First-principles data

BaNb4O10 (P1) by DFT (r2SCAN) => conventional cell volume (15 atoms) 203.2 Å³